DFT results

* Nb5AlSb2 (I4/mcm): r2SCAN meta-GGA bulk modulus 171 GPa
* Ga2Cu2IrNiTi2 (P-4m2, tetragonal): r2SCAN meta-GGA bulk modulus 180 GPa
* rock-salt NaCl: BEEF-vdW bulk modulus 24 GPa; vs observed: bulk modulus = 24 GPa (300 K)
* Ti2Zn3In3 (Pmmm): r2SCAN meta-GGA bulk modulus 99 GPa
* Zr5YO12 (P1, triclinic): r2SCAN meta-GGA bulk modulus 197 GPa
* Pd4NiO5 (Cccm, orthorhombic): r2SCAN+U bulk modulus 175 GPa
* CrO3 (Ama2, orthorhombic): r2SCAN+rVV10 bulk modulus 23 GPa
* AgTh2 (I4/mcm, tetragonal): r2SCAN+rVV10 bulk modulus 78 GPa
* Zn2BeS3 (Imm2, orthorhombic): vdW-DF3-opt2 bulk modulus 81 GPa
* Al5FeZr (P4/mmm, tetragonal): r2SCAN meta-GGA bulk modulus 109 GPa
* ScGe2TaO6 (Amm2, orthorhombic): DFT (PBEsol) bulk modulus 108 GPa
* InAu6 (P4/mmm, tetragonal): HSE06 hybrid DFT bulk modulus 114 GPa
* Si2Sb2Te3Se3 (P1, triclinic): rVV10 bulk modulus 28 GPa
* Bi2YO4Cl (P4/mmm, tetragonal): r2SCAN meta-GGA bulk modulus 77 GPa
* BaV2O6·H2O (P212121): r2SCAN+D3 bulk modulus 35 GPa
* RhFe9Mn3 (P1, triclinic): r2SCAN meta-GGA bulk modulus 133 GPa